Calculated properties

compound; symmetry; theory; result
Mg3CdS4; P-43m; PET-OMat-S (machine-learned potential); "volume of the unit cell (8 atoms) 190.6 Å³; volume per atom 23.83 Å³"
Zr2Co; #139; r²SCAN; "volume of the unit cell 112.3 Å³; number of formula units Z 2"
V7Fe; #139; r²SCAN; "volume of the unit cell (Z = 2) 203.1 Å³; volume per atom 12.70 Å³"
RuCoPdNi; #47; GGA-PBE; "volume of the unit cell (Z = 1) 51.91 Å³; volume per atom 12.98 Å³"
Rb (rubidium); #141; r²SCAN; volume of the unit cell (4 atoms) 390.0 Å³
BiPO4 (bismuth(III) phosphate); #63; PET-OMat-S (machine-learned potential); volume of the unit cell (Z = 4) 333.0 Å³
Ta2Se5; #65; GGA-PBE; volume of the unit cell (Z = 2) 402.8 Å³
ScAu8; #139; r²SCAN; "volume of the unit cell 320.2 Å³; number of formula units Z 2; volume per atom 17.79 Å³"
C16H16O5S; #2; r2SCAN+rVV10; "volume of the unit cell 707.6 Å³; number of formula units Z 2"
AgCuI2; #156; r2SCAN+D4; "volume of the unit cell 113.4 Å³; number of formula units Z 1; volume per atom 28.35 Å³"
Na2SnCl6; P4/mnc; MACE-MPA-0 (machine-learned potential); "volume of the unit cell 515.9 Å³; number of formula units Z 2"
Mg4ScSe5; #139; r²SCAN; volume of the unit cell (20 atoms) 411.2 Å³